First-principles data

FeLuBa2O6 (Fm-3m, cubic) | DFT-r2SCAN (remark: not the ground state) | unit cell volume: 534.9 Å³ | number of atoms in the cell: 40
MoWSe2Te2 (P-6m2) | DFT (LDA) | cell volume: 129.1 Å³ | number of atoms in the cell: 6